First-principles data

crystal, space group, case, method, result, measured
hexagonal Ga3NiSn2Y3, P-62m, "(10-10) face, 6.2 Å film", PBEsol+DMFT, electronic specific heat coefficient 11.889 mJ/(mol K²), -
hexagonal MoNiP, P-62m, -, PBEsol+DMFT, electronic specific heat coefficient 7.107 mJ/(mol K²), -
tetragonal Cr2Pt3, I4/mmm, -, PBEsol+DMFT, electronic specific heat coefficient 24.085 mJ/(mol K²), -
tetragonal AlB2Ir5Mn2, P4/mbm, -, r2SCAN meta-GGA, energy above hull (E_hull) 0.0 meV atom⁻¹; E_coh 6.38 eV/atom; Fermi-level density of states 0.25 per eV per atom; unenhanced Sommerfeld coefficient γ 5.9 mJ/(mol K²); density 14.68 g/cm³; formation energy with SOC -0.553 eV/atom, -
tetragonal CaNi2Sn2, P4/nmm, -, r2SCAN meta-GGA, energy above hull (E_hull) 20 meV atom⁻¹; E_coh 3.98 eV/atom; Fermi-level density of states 0.53 per eV per atom; unenhanced Sommerfeld coefficient γ 6.25 mJ/(mol K²); density 6.66 g/cm³; formation energy with SOC -0.394 eV/atom, -
V2As, Cmce, -, r2SCAN meta-GGA, energy above hull (E_hull) 0.0 meV atom⁻¹; E_coh 4.65 eV/atom; Fermi-level density of states 0.46 per eV per atom; unenhanced Sommerfeld coefficient γ 3.24 mJ/(mol K²); density 6.70 g/cm³, V2As (phase not stated): density 6.39 g/cm³
Ag2ZnSiO4, Pc, -, r2SCAN meta-GGA, S_vib(50 K) 35.2 J/(mol K); S_vib(100 K) 82.4 J/(mol K); S_vib(200 K) 156.0 J/(mol K); S_vib(298 K) 212.8 J/(mol K); S_vib(600 K) 331.2 J/(mol K); S_vib(1000 K) 428.0 J/(mol K), -
MgIn6WO12, P-1, -, r2SCAN+U, Cv (T = 50 K) 60 J/(mol K); Cv (T = 100 K) 162 J/(mol K); Cv (T = 200 K) 314 J/(mol K); Cv (T = 298 K) 392 J/(mol K); Cv (T = 600 K) 468 J/(mol K); Cv (T = 1000 K) 486 J/(mol K), -
hexagonal CaClHO, P6_3mc, -, r2SCAN meta-GGA, S_vib(50 K) 6.8 J/(mol K); S_vib(100 K) 25.2 J/(mol K); S_vib(200 K) 60.8 J/(mol K); S_vib(298 K) 88.4 J/(mol K); S_vib(600 K) 145.6 J/(mol K); S_vib(1000 K) 190.8 J/(mol K), -
monoclinic Li6S7Sb2, C2/m, -, r2SCAN meta-GGA, energy above hull (E_hull) 66 meV atom⁻¹; E_coh 3.33 eV/atom; Fermi-level density of states 0.06 per eV per atom; unenhanced Sommerfeld coefficient γ 2.2 mJ/(mol K²); density 2.91 g/cm³; formation energy with SOC -0.975 eV/atom, -
tetragonal BIn2Ir4Mg2, I4/mmm, -, r2SCAN meta-GGA, energy above hull (E_hull) 39 meV atom⁻¹; E_coh 5.15 eV/atom; Fermi-level density of states 0.25 per eV per atom; unenhanced Sommerfeld coefficient γ 5.31 mJ/(mol K²); density 12.83 g/cm³; formation energy with SOC -0.367 eV/atom, -
hexagonal O22Sn5W8, P6_3/m, element: Sn, "r2SCAN, harmonic", "upper-to-lower edge frequency ratio of the lowest phonon band gap (r2SCAN, 1 if no gap) 1.12; vibrational zero-point energy at the r²SCAN level 65.5 meV atom⁻¹; vibrational entropy S_vib at 298 K (r2SCAN) 735 J/(mol K); centroid of the Sn-projected phonon DOS calculated with r2SCAN 123 1/cm; tin mean force constant ⟨F⟩ calculated with r2SCAN 143 N/m; single-axis r.m.s. atomic displacement √⟨u²⟩ of Sn at T = 0 K (r2SCAN meta-GGA) 0.0381 Å", -